Calculations on K2TiTe3O12 (space group R-3m) with r²SCAN yield an enthalpy of formation of -1.69 eV per atom.
With r²SCAN, we obtain for tetragonal Ca5Pt4Au (space group P4/mmm, no. 123) a N_3d(EF) of Ca in states/(eV·Ca atom) of 0.13, a N_5d(EF) of Pt in states/(eV·Pt atom) of 0.077 and a N_5d(EF) of Au in states/(eV·Au atom) of 0.029.
With LDA, we obtain for pyrochlore La2Hf2O7 (space group Fd-3m) an enthalpy of formation of -3.88 eV per atom.
Calculations on orthorhombic Zr3Cu5 (space group Cmce, no. 64) (without spin polarization) with r²SCAN yield an enthalpy of formation of -0.08 eV per atom.
With r2SCAN+rVV10, we obtain for Tl3CePu2S6 (space group C2/m) a VB1–VB2 splitting in the spin channel of the VBM of 0.48 eV and an energy offset to the valence-band maximum of the other spin channel of 1.22 eV.
With r²SCAN, we obtain for orthorhombic HfTi2N4 (space group Cmcm, no. 63) a modulus of rigidity (G) of 169 GPa, a Young's modulus E of 418 GPa, a Poisson ratio (ν) of 0.24, a D_calc of 7.62 g/cc, a modulus of hydrostatic compression of 263 GPa and a universal anisotropic index of 0.31.
Calculations on hexagonal SrCaGa2Si2 (space group P6_3/mmc, no. 194) with r²SCAN yield an enthalpy of formation of -0.54 eV per atom.
With r2SCAN+rVV10, we obtain for monoclinic NaPtBr5 (space group C2/c, no. 15) a Bader partial charge averaged over Na sites of 0.89 e, a Bader partial charge averaged over Pt sites of 0.64 e and a Bader partial charge averaged over Br sites of -0.31 e.